Simulation summary

crystal	symmetry	case	functional	electronic heat capacity coefficient γ [mJ/(mol K²)]
tetragonal ZrNi5As	P4/mmm, #123	-	PBEsol+DMFT	12.124
tetragonal WCo2GeSi2	P4mm, #99	-	PBEsol+DMFT	10.434
tetragonal HfVSb	I4/mmm, #139	(110) in-plane biaxial strain of -0.5%	PBEsol+DMFT	4.086
MoPd3	I4/mmm	-	PBEsol+DMFT	9.536
orthorhombic Zr2MoSi6	C222, #21	(001) surface plane, 20.0 Å slab	PBEsol+DMFT	8.100
tetragonal TaIrRhZn	I-4m2, #119	uniaxially strained by +0.75% along [001]	PBEsol+DMFT	2.864
Ti4Fe2IrRh	P4/mmm	1 + 1 superlattice	PBEsol+DMFT	36.640
tetragonal NiCu2In	P4/mmm, #123	-	PBEsol+DMFT	5.576